DFT results

Crystal; Space group; Theory; Result
orthorhombic Al2 Cu3 Pd1; Fddd, no. 70; r²SCAN; "G-modulus 39.1 GPa; elastic modulus 108 GPa; Poisson ratio 0.38; calculated density 7.54 g/cm3; B 156 GPa; A^U 22"
monoclinic C11H22INO2; P21, no. 4; r2SCAN+rVV10; "electron density-of-states effective mass 1.4 m₀; conduction band effective density of states Nc at room temperature 4.2e+19 per cm³; spacing of the two lowest CBs 0.28 eV; effective mass of holes 8.9 m₀; effective hole mass for density of states calculations 9.8 m₀; effective density of states at the valence band edge at room temperature 7.7e+20 per cm³"